Calculated properties

formula & space group & system & method & unrelaxed defect formation energy [eV] & Δμ$_{tot}$ [μB] \\
\hline
kagome Fe$_3$Sn$_2$ & R$\bar{3}$m & neutral tin monovacancy (V$_{\mathrm{Sn}}$), site 6c at 0 0 0.33, Sn-rich & DFT (r2SCAN) & 2.23 & 1.1 \\